Computed values

When Cu3AsTe4 (Pmn21) is calculated with DFT (r2SCAN), the total magnetic moment is 0.00 μB/formula unit. We ran hybrid DFT (HSE06) on Lu3AlTeO12B2 (R3) and found that its net moment is 0.00 μB/formula unit. When GaRh2Na2As (P4mm) is calculated with DFT (r2SCAN), the magnetic moment is 0.00 μB/formula unit. When TiGe2O6 (C2/c) is calculated with DFT (r2SCAN), the magnetic moment per formula unit is 0.00 μB. We ran DFT (r2SCAN) on Cu2ZrSeS2 (Pmma) and found that its total magnetic moment is 0.00 μB/formula unit. When AlPtCoRu (F-43m) is calculated with r2SCAN+SOC (remark: another spin order may be lower), the M_tot is 2.66 μB per formula unit. When ZnPd6Ni2 (Fmmm) is calculated with DFT (r2SCAN), the M_tot is 3.09 μB per formula unit. When AgCoSrGe (P4/nmm) is calculated with DFT (r2SCAN), the total magnetic moment is 0.00 μB/formula unit. When Be4SiN4 (P-43m) is calculated with DFT (r2SCAN), the net magnetic moment is 0.00 μB per formula unit. We ran DFT (r2SCAN) on TaZr3Ca23RbO32 (Amm2) and found that its net magnetic moment per f.u. is 0.00 μB. We ran r2SCAN+rVV10 on Ag2GeS3 (Cc) and found that its magnetic moment is 0.00 μB per formula unit. We ran DFT (r2SCAN) on Be4Te3Se (P-43m) and found that its magnetic moment is 0.00 μB/formula unit. When La6Co13In (I4/mcm) is calculated with DFT (r2SCAN), the net moment is 20.54 μB/formula unit. When NbRuPb2O6 (P4/mcc) is calculated with DFT (LDA) (remark: another spin order may be lower), the magnetic moment is 0.64 μB/formula unit. We ran DFT (r2SCAN) on FeMg2H6 (P-3m1) and found that its magnetic moment per formula unit is 0.00 μB. When CrSeBr (Pmmn) is calculated with r2SCAN+rVV10, the magnetic moment per formula unit is 3.0 μB. We ran r2SCAN+SOC on Ir6CrZr (P4/mmm) (remark: another spin order may be lower) and found that its net magnetic moment is 1.38 μB/formula unit. When Ca2Cs2TeO6 (C2/m) is calculated with DFT (r2SCAN), the magnetic moment is 0.00 μB per formula unit. We ran DFT (r2SCAN) on InCuCo2MnSi (Pmmn) (remark: the magnetic order is undecided) and found that its net magnetic moment per f.u. is 5.2 μB. When Pd3V (P63/mmc) is calculated with hybrid DFT (HSE06), the magnetic moment is 0.00 μB/formula unit. We ran r2SCANh on Al2Mg28CuAgO32 (Cmmm) and found that its total magnetic moment is 0.00 μB per formula unit. We ran HSE06+D3 on MnS6F2 (C2/m) (remark: not the ground state) and found that its net moment per formula unit is 5.00 μB. When FeZnB4C16N16 (P-3m1) is calculated with r2SCAN+rVV10, the total spin moment is 0.00 μB/formula unit. When Sc2NiIr5B (I4mm) is calculated with DFT (r2SCAN), the net moment per formula unit is 0.84 μB. When RhFeMgO4 (P4122) is calculated with r2SCAN+U, the magnetic moment is 0.00 μB per formula unit. When Ca3Li3NaB21AsF (P4/mmm) is calculated with r2SCAN+rVV10, the total magnetic moment is 0.00 μB/formula unit. When LaBiO2Te (I4mm) is calculated with r2SCAN+rVV10, the magnetic moment per formula unit is 0.00 μB. We ran vdW-DF-cx on Fe3Y (R-3m) and found that its magnetic moment is 5.05 μB per formula unit. When NaSbS2 (C2/c) is calculated with HSE06+D3, the magnetic moment per formula unit is 0.00 μB. When Pt2P (Fm-3m) is calculated with DFT (PBE), the total magnetic moment is 0.00 μB/formula unit. We ran DFT (r2SCAN) on Ba4Nb2O9 (P-62m) and found that its total magnetic moment per formula unit is 0.00 μB. When W2V2S7Te (P3m1) is calculated with DFT (LDA) (remark: another spin order may be lower), the net moment per formula unit is 0.76 μB.